Computed values

cobalt(II) telluride (CoTe) [P6_3/mmc, No. 194]
functional: r2SCAN
shear elastic modulus: 45 GPa
E: 114 GPa

W2C(111) (ζ-Fe2N structure)–Co(0001) interface
functional: r2SCAN+rVV10
interfacial separation: 1.15 Å

CdZnO2 [Pmn21], electrons
functional: HSE06 + SOC
peak relaxation-time-normalized power factor at 300 K: 1.8 ×10¹⁰ W/(m K² s)
peak relaxation-time-normalized power factor at 600 K: 4.9 ×10¹⁰ W/(m K² s)
peak relaxation-time-normalized power factor at 900 K: 8.9 ×10¹⁰ W/(m K² s)

Ga3 La10 Sb3 [P-62m, No. 189]
functional: r2SCAN
net μ_spin (SOC): 5.25 μB per formula unit